{"formula": "Cr3Ni2Rh6", "sg": "P-1", "xc": "r²SCAN", "energy above hull [meV/atom]": 72, "cohesive energy [eV/atom]": 4.82, "states at Fermi level [per eV per atom]": 1.00, "unenhanced Sommerfeld coefficient [mJ/(mol K²)]": 26.1, "density [g/cm³]": 10.3}
{"formula": "Zr2Rh5Sb", "sg": "#55", "xc": "r²SCAN", "energy above hull [meV/atom]": 0.0, "cohesive energy [eV/atom]": 6.03, "states at Fermi level [per eV per atom]": 0.05, "unenhanced Sommerfeld coefficient [mJ/(mol K²)]": 0.88, "density [g/cm³]": 10.61, "formation energy with spin-orbit coupling [eV/atom]": -0.884}
{"formula": "CaEuPb2", "sg": "#123", "xc": "r²SCAN", "energy above hull [meV/atom]": 2, "cohesive energy [eV/atom]": 3.16, "states at Fermi level [per eV per atom]": 0.41, "unenhanced Sommerfeld coefficient [mJ/(mol K²)]": 3.84, "density [g/cm³]": 8.29, "formation energy with spin-orbit coupling [eV/atom]": -0.710}
{"formula": "La2Zn15In2", "sg": "#166", "xc": "r²SCAN", "energy above hull [meV/atom]": 46, "cohesive energy [eV/atom]": 2.10, "states at Fermi level [per eV per atom]": 0.21, "unenhanced Sommerfeld coefficient [mJ/(mol K²)]": 9.7, "density [g/cm³]": 7.56}
{"formula": "In2USnTe4", "sg": "#10", "xc": "r²SCAN+rVV10", "energy above hull [meV/atom]": 99, "cohesive energy [eV/atom]": 3.61, "states at Fermi level [per eV per atom]": 0.44, "unenhanced Sommerfeld coefficient [mJ/(mol K²)]": 8.32, "density [g/cm³]": 6.87, "formation energy with spin-orbit coupling [eV/atom]": -0.499}
{"formula": "Ta4MnFe3", "sg": "#123", "xc": "r²SCAN", "energy above hull [meV/atom]": 35, "cohesive energy [eV/atom]": 6.20, "states at Fermi level [per eV per atom]": 0.53, "unenhanced Sommerfeld coefficient [mJ/(mol K²)]": 10.00, "density [g/cm³]": 13.74, "formation energy with spin-orbit coupling [eV/atom]": -0.081}
{"formula": "Zr6NiTe2", "sg": "#189", "xc": "r²SCAN", "energy above hull [meV/atom]": 0.0, "cohesive energy [eV/atom]": 5.47, "states at Fermi level [per eV per atom]": 0.50, "unenhanced Sommerfeld coefficient [mJ/(mol K²)]": 10.62, "density [g/cm³]": 7.47, "formation energy with spin-orbit coupling [eV/atom]": -0.653}
{"formula": "Ni2FeAl", "sg": "#139", "xc": "r²SCAN", "energy above hull [meV/atom]": 48, "cohesive energy [eV/atom]": 4.74, "states at Fermi level [per eV per atom]": 1.02, "unenhanced Sommerfeld coefficient [mJ/(mol K²)]": 9.64, "density [g/cm³]": 7.16}
{"formula": "YTi4Ru5", "sg": "#123", "xc": "r²SCAN", "energy above hull [meV/atom]": 31, "cohesive energy [eV/atom]": 6.14, "states at Fermi level [per eV per atom]": 0.27, "unenhanced Sommerfeld coefficient [mJ/(mol K²)]": 6.3, "density [g/cm³]": 8.48}
{"formula": "YPtSn2", "sg": "#63", "xc": "r²SCAN", "energy above hull [meV/atom]": 148, "cohesive energy [eV/atom]": 4.82, "states at Fermi level [per eV per atom]": 0.30, "unenhanced Sommerfeld coefficient [mJ/(mol K²)]": 2.88, "density [g/cm³]": 9.15, "formation energy with spin-orbit coupling [eV/atom]": -0.725}
{"formula": "La3Rh2Ag2Ge4", "sg": "#71", "xc": "r²SCAN", "energy above hull [meV/atom]": 36, "cohesive energy [eV/atom]": 4.79, "states at Fermi level [per eV per atom]": 0.59, "unenhanced Sommerfeld coefficient [mJ/(mol K²)]": 15.3, "density [g/cm³]": 7.91}
{"formula": "Sr2Ir3PtSb4", "sg": "P-4m2", "xc": "r²SCAN", "energy above hull [meV/atom]": 54, "cohesive energy [eV/atom]": 4.72, "states at Fermi level [per eV per atom]": 0.46, "unenhanced Sommerfeld coefficient [mJ/(mol K²)]": 10.9, "density [g/cm³]": 10.59, "formation energy with spin-orbit coupling [eV/atom]": -0.619}
{"formula": "LaRuZn4", "sg": "#51", "xc": "r²SCAN", "energy above hull [meV/atom]": 43, "cohesive energy [eV/atom]": 2.96, "states at Fermi level [per eV per atom]": 0.45, "unenhanced Sommerfeld coefficient [mJ/(mol K²)]": 6.30, "density [g/cm³]": 7.59}
{"formula": "Ge2Sb2S5", "sg": "#164", "xc": "r²SCAN+rVV10", "energy above hull [meV/atom]": 141, "cohesive energy [eV/atom]": 3.42, "states at Fermi level [per eV per atom]": 0.12, "unenhanced Sommerfeld coefficient [mJ/(mol K²)]": 2.52, "density [g/cm³]": 4.44, "formation energy with spin-orbit coupling [eV/atom]": -0.179}
{"formula": "Nb5Ga", "sg": "#65", "xc": "r²SCAN", "energy above hull [meV/atom]": 38, "cohesive energy [eV/atom]": 5.98, "states at Fermi level [per eV per atom]": 0.85, "unenhanced Sommerfeld coefficient [mJ/(mol K²)]": 11.94, "density [g/cm³]": 8.46}
{"formula": "Sc6PTe3S2", "sg": "#12", "xc": "r²SCAN", "energy above hull [meV/atom]": 38, "cohesive energy [eV/atom]": 5.03, "states at Fermi level [per eV per atom]": 0.41, "unenhanced Sommerfeld coefficient [mJ/(mol K²)]": 11.5, "density [g/cm³]": 4.81, "formation energy with spin-orbit coupling [eV/atom]": -1.669}